Computed values

cubic CdHg<sub>3</sub>Te<sub>4</sub> in No. 215
functional: r²SCAN+rVV10
ρ: 7.32 g/cc
energy above the convex hull of competing phases: 4 meV/atom
E<sub>coh</sub> per atom: 1.94 eV per atom
density of states at the Fermi level: 0.00 per eV per atom

zincblende BePo in No. 216
functional: r²SCAN+rVV10
ρ: 7.22 g/cc
energy above the convex hull of competing phases: -111 meV/atom
E<sub>coh</sub> per atom: 3.28 eV per atom
expt.: density 7.3 g/cm³ (sphalerite)

TaCr<sub>2</sub>MnO<sub>8</sub>, thin (010)-oriented layer, about 10 Å thick (on the ordered crystal's own axes)
functional: HSE06
remark: not the ground state
magnetization M: 0.67 μB per atom

InGaSe2 in P3m1, sheet, 1 layer
functional: r²SCAN+D3(BJ)
cleaving energy: 0.25 J/m2

TiGeO4 in I-4m2, holes
functional: r²SCAN + spin-orbit coupling
absolute Seebeck coefficient S(T = 900 K) at doping level N = 1e+18 cm⁻³: 870 μV K⁻¹
absolute Seebeck coefficient S(T = 900 K) at doping level N = 1e+19 cm⁻³: 672 μV K⁻¹
absolute Seebeck coefficient S(T = 900 K) at doping level N = 1e+20 cm⁻³: 474 μV K⁻¹
absolute Seebeck coefficient S(T = 900 K) at doping level N = 1e+21 cm⁻³: 284 μV K⁻¹

tetragonal Zn<sub>3</sub>Au<sub>4</sub>AgLa<sub>2</sub> in No. 115
functional: r2SCAN
formation energy from the elements: -0.56 eV per atom

ThNi2H2 in P6/mmm
functional: r2SCAN
phonon energy at which the cumulative resistivity at 77 K reaches 50% of its total: 10 meV

monoclinic Fe<sub>4</sub>TmBaO<sub>7</sub> in No. 4
functional: r²SCAN+U and HSE06
square of the largest thickness-shear coupling factor k: 8.5 %
maximum e<sub>31</sub>,f: 0.97 C/m2
maximum energy harvesting figure of merit: 6.6 GPa

monoclinic PtGeS<sub>4</sub> in No. 10
functional: r²SCAN+rVV10 shifted to the HSE06 gap
theoretical blueshift of the absorption onset from the bandgap: 0.35 eV
direct-transition absorption onset at α = 10 × 10⁴ cm⁻¹: 2.36 eV
direct-transition absorption coefficient α(589 nm): 0.00 per μm
theoretical maximum power conversion efficiency of a 0.5 μm thick solar cell from direct absorption: 15.5 %

hexagonal TaGe<sub>2</sub> in No. 180
functional: r2SCAN
resistivity–mean free path product along the worst axis: 19.7 ×10⁻¹⁶ Ω m²

orthorhombic In<sub>2</sub>Y<sub>3</sub>Ca (1 0 0) in No. 51, Y<sub>2</sub>In<sub>2</sub> termination above CaY and, on the other side, CaY termination above Y<sub>2</sub>In<sub>2</sub>
functional: r2SCAN
surface energy averaged over both terminations: 0.99 J/m2
mean tensile surface stress averaged over in-plane directions: 0.9 N/m

orthorhombic AuCu<sub>3</sub>Y<sub>2</sub> in No. 44
functional: r2SCAN
formation energy from the elements: -0.39 eV per atom